Formula	Symmetry	Functional	Calculated G0W0 band gap without excitonic effects [eV]
ordered Mg0.5Hg0.5S	R-3m, rhombohedral	G0W0 from r2SCAN, before the exciton	3.11
CdAlSbS	R3m	G0W0 from r2SCAN, before the exciton	1.31